First-principles data

compound & space group & method & remark & result \\
\hline
Ge1 Hf1 In2 O7 & Cm & DFT (PBE) & - & unit cell volume 324.6 Å³; number of formula units Z 2 \\
Co1 O6 Pd2 Zr1 & P-1 & r²SCAN+U & - & unit cell volume (20 atoms) 228.0 Å³ \\
Mn2 Pb2 Y1 & I4/mmm & BEEF-vdW & not the ground state & conventional cell volume 245.8 Å³; number of atoms in the cell 10; volume per atom 24.58 Å³ \\
ordered Ga0.25Al0.75P0.5As0.5 & Amm2 & DFT (PBEsol) & - & volume of the conventional unit cell 344.8 Å³; number of atoms in the cell 16 \\
Ge6 Pb1 Si1 & I-4 & HSE06 hybrid DFT & - & unit cell volume 390.0 Å³; number of atoms in the cell 16 \\
Ga2 La1 Zn5 & Immm & MACE-MPA-0 (machine-learned potential) & - & unit cell volume (16 atoms) 294.3 Å³ \\
In2AlSb3 & I-4m2 & DFT (PBE) & - & cell volume 415.5 Å³; number of atoms in the cell 12 \\
O2 Rb1 Sc1 & I-42d & MACE-MPA-0 (machine-learned potential) & - & volume of the unit cell (16 atoms) 315.3 Å³; volume per atom 19.71 Å³ \\
Bi1 Sb1 Se2 Te1 & R3m & PET-OMAD-S+D3(BJ) (machine-learned potential) & - & unit cell volume (hexagonal axes) 408.2 Å³; number of atoms in the cell 15 \\
V2P4S13 & P-1 & r²SCAN+rVV10 & - & unit-cell volume (38 atoms) 885.0 Å³ \\
Au2 Bi1 Cs4 Sb1 & Amm2 & PET-OMat-S (machine-learned potential) & - & unit-cell volume 724.1 Å³; number of atoms in the cell 16 \\
PdPt5B3 & C2/m & r2SCAN meta-GGA & - & unit cell volume (36 atoms) 479.5 Å³ \\
Rb2AgI3 & Pnma & r²SCAN+rVV10 & - & volume of the conventional unit cell (Z = 4) 979.2 Å³ \\
Ni4 Pd1 Pt1 & F-43m & vdW-DF-cx & - & volume of the conventional unit cell 287.7 Å³; number of formula units Z 4; volume per atom 11.99 Å³ \\
Co5 Ga4 Mn1 & P4/mmm & DFT (PBEsol) & - & unit cell volume 114.0 Å³; number of atoms in the cell 10 \\
Cr1 Rh3 & Pm-3m & r2SCAN meta-GGA & - & cell volume 54.23 Å³; number of atoms in the cell 4 \\
CuHgTeCl & Pbam & r²SCAN+rVV10 & - & unit-cell volume (Z = 4) 422.6 Å³ \\
MoW3 & Immm & DFT (PBEsol) & - & unit cell volume 124.8 Å³; number of atoms in the cell 8 \\
ordered Ru2As0.5P0.5 & P4mm & PET-OMat-S (machine-learned potential) & - & unit-cell volume 86.03 Å³; number of atoms in the cell 6; volume per atom 14.34 Å³ \\
C2 K2 Pt1 & P-3m1 & r2SCAN meta-GGA & - & conventional cell volume 118.6 Å³; number of atoms in the cell 5 \\
Ag1 K1 Po1 & P4/nmm & PET-MAD-S 1.6 (machine-learned potential) & - & cell volume (6 atoms) 194.9 Å³; volume per atom 32.48 Å³ \\
Se4 Ta2 Ti1 & C2/m & r2SCAN meta-GGA & - & unit-cell volume 280.0 Å³; number of atoms in the cell 14 \\
Au2 Ge2 Y1 & I4/mmm & DFT (PBEsol) & - & volume of the conventional unit cell (10 atoms) 193.6 Å³ \\
ordered ScSbSe1.5Te1.5 & R3m & DFT-LDA & - & unit cell volume (hexagonal axes) 795.4 Å³; number of atoms in the cell 30 \\